Computed values

Compound & Space group & Theory & Result \\
\hline
C12H14Cu3N16O6 & P-1 & r²SCAN+rVV10 & electron mass (at 7° from a) 3.3 m_e; electron mass (at 7° from [111]) 12 m_e \\
Rb3YSc2Te6 & C2/m & r²SCAN+rVV10 & electron mass (at 2° from the normal to the ab plane) 1.0 m_e; electron mass (across that direction) 0.56 m_e \\
RbNaCa2Cl6 & R3 & r²SCAN+rVV10 & electron mass (in the ab plane) 0.45 m_e; electron mass (along c) 0.49 m_e \\
Fr2NpS3 & C2/c & r²SCAN+rVV10 & electron mass (along c) 2.7 m_e \\
RbSrGaF6 & P312 & r2SCAN meta-GGA & electron mass (in the ab plane) 0.61 m_e; electron mass (along c) 0.57 m_e \\
K4HfS4 & P-1 & r²SCAN+rVV10 & electron mass (at 19° from [1−1−1]) 0.50 m_e; electron mass (at 9° from [110]) 0.59 m_e; electron mass (at 5° from [1−11]) 0.67 m_e \\
BaNb(BO3)2 & R-3 & r2SCAN meta-GGA & electron mass (in the ab plane) 1.9 m_e; electron mass (along c) 5.3 m_e \\
MgGaF5 & Immm & r2SCAN meta-GGA & electron mass (along a) 0.50 m_e; electron mass (along b) 0.52 m_e; electron mass (along c) 0.57 m_e \\